We ran DFT-r2SCAN on Mg4P6N12Se (I-43m) (at 600 K) and found that its lattice thermal conductivity without isotope scattering is 14 W/(m K), its volumetric heat capacity at constant volume is 2.76 MJ/(m³ K), its heat-capacity-weighted anharmonic phonon linewidth as a percentage of frequency is 1.3 and its percentage ratio of third-order to harmonic forces under classical thermal sampling is 16.